Simulation summary

Task: estimate the HSE06 result for tin-site phosphorus in amorphous ZnSnO3 (avg. over sites) (remark: this method failed its lab check; a learned potential made the glass; often metastable; the carrier often lies away from the defect).
Answer: trap level E_t − E_v (+/-) 3.07 eV and trap depth E_c − E_t (+/-) -0.61 eV

Q: What does r²SCAN give for Y2AgSi3 (yttrium silver silicide) (Imm2)?
A: The stiffness coefficient c11 is 126 GPa, the stiffness coefficient c12 is 71.4 GPa, the stiffness coefficient c13 is 70.3 GPa, the stiffness coefficient c22 is 168 GPa, the stiffness coefficient c23 is 63.5 GPa and the stiffness coefficient c33 is 212 GPa.

Q: What does r2SCAN+rVV10 give for KHfTe2 (potassium hafnium telluride) (R-3m) (NM calculation)?
A: The density ρ is 6.46 g/cc, the cohesive energy is 4.20 eV per atom and the N(E_F) is 0.498 per eV per atom.

Task: estimate the mBEEF result for LaRh2Zn2B (P4/mmm).
Answer: V/N 16 Å³/atom

Q: What does HSE06 give for Ca5P8 (calcium phosphide) (C2/m)?
A: The largest principal value of the lattice thermal conductivity tensor at room temperature (HSE06, phonon BTE) is 5.35 W/(m·K).

Q: What does r²SCAN give for GdCu2O4 (gadolinium copper oxide) (I41/a)?
A: The net magnetic moment μ is 0.0 μ_B/atom.

Q: What does r2SCAN+rVV10 give for intermetallic CaBi (P4/mmm)?
A: The electronic density of states at the Fermi level N(E_F) is 0.32 per eV per atom.

Q: What does PBEsol give for the (100) facet of BaVNiP2 (barium vanadium nickel phosphide) (I-4m2) (7.7 Å thick film)?
A: The workfunction is 3.8 eV.